| crystal | space group | system | functional | result |
|---|---|---|---|---|
| KLa2NbO6 | C2/m | +2% (001) biaxial strain | DFT (PBEsol) | lowest optical phonon at the zone centre (negative if imaginary) 84.42 cm⁻¹ |
| CaLaPt2Zn2 | P-3m1 | lattice fixed to that of SrLaPt2Zn2 | MACE-MPA-0 (machine-learned potential) | lowest optical phonon at the zone centre (negative if imaginary) 48.98 cm⁻¹ |
| Pt3Cd2Cu | P-3m1 | lattice fixed to that of Pt3Ag2Cu | DFT (PBEsol) | lowest optical phonon at the zone centre (negative if imaginary) 33.63 cm⁻¹ |
| SrCaCu2Si2 | P4mm | - | hybrid DFT (HSE06) | lowest optical phonon at the zone centre (negative if imaginary) 80.02 cm⁻¹ |
| InAl3AsSb3 | R3m | on the lattice of InAl3PSb3 | SevenNet-0 (machine-learned potential) | lowest optical phonon at the zone centre (negative if imaginary) 35.49 cm⁻¹ |
| cubic Hf3N4 | I-43d | - | DFT (r2SCAN) | lowest optical phonon at the zone centre (negative if imaginary) 91.37 cm⁻¹; mean electronic relative permittivity 10.08; long-wavelength refractive index (mean over directions) 3.174; birefringence (extraordinary less ordinary index) 0.000 |
| 2H-Au | - | - | hybrid DFT (HSE06) | lowest optical phonon at the zone centre (negative if imaginary) 47.26 cm⁻¹ |
| Ca2FeO3 | P-3m1 | - | SevenNet-0 (machine-learned potential) | lowest optical phonon at the zone centre (negative if imaginary) 118.6 cm⁻¹ |
| CsCl-type PdAl | - | shear strain of +1.12% between the [110] and [001] directions | hybrid DFT (HSE06) | lowest optical phonon at the zone centre (negative if imaginary) 221.8 cm⁻¹ |
| HfV2Se4 | Imma | - | DFT (PBEsol) | lowest optical phonon at the zone centre (negative if imaginary) -52.80 cm⁻¹ |
| NbSi2C3 | P3m1 | - | DFT (PBEsol) | lowest optical phonon at the zone centre (negative if imaginary) 72.76 cm⁻¹ |
| TiRhCuAl | F-43m | - | DFT (PBEsol) | lowest optical phonon at the zone centre (negative if imaginary) 116.7 cm⁻¹; electron-phonon coupling constant λ 0.598; electrons' mean free path at 300 K 2.255 nm |